B3 beryllium selenide
functional: strained cells' stresses (r²SCAN+rVV10)
longitudinal modulus, as AMSET was given it: 158 GPa

In$_{2}$Se$_{3}$ (indium(III) selenide) (Cc)
functional: strained cells' stresses (r²SCAN+rVV10)
longitudinal modulus, as AMSET was given it: 48 GPa

gallium niobium iodide (GaNbI$_{8}$) (C2/m), temperature: 600, bands: hse06, carriers: holes, doping: 19
functional: strained cells' stresses (r²SCAN+U)
longitudinal modulus, as AMSET was given it: 9 GPa

barium cerium telluride (Ba$_{3}$CeTe$_{7}$) (Imm2), temperature: 600, bands: hse06, carriers: holes, doping: 19
functional: strained cells' stresses (r²SCAN+rVV10)
longitudinal modulus, as AMSET was given it: 52 GPa

ZnIn$_{2}$GeN$_{4}$ (Pc), temperature: 600, bands: hse06, carriers: holes, doping: 19
functional: strained cells' stresses (r²SCAN)
longitudinal modulus, as AMSET was given it: 259 GPa

Sn$_{5}$SeS$_{4}$ (Ama2), temperature: 600, bands: hse06, carriers: holes, doping: 19
functional: strained cells' stresses (r²SCAN)
longitudinal modulus, as AMSET was given it: 38 GPa

rubidium tin oxide (Rb$_{2}$Sn$_{2}$O$_{3}$) (R-3m)
functional: strained cells' stresses (r²SCAN)
longitudinal modulus, as AMSET was given it: 60 GPa

Sc3InS6 (R3)
functional: strained cells' stresses (r²SCAN)
longitudinal modulus, as AMSET was given it: 132 GPa

LiSiS2 (P2/m)
functional: strained cells' stresses (r²SCAN)
longitudinal modulus, as AMSET was given it: 70 GPa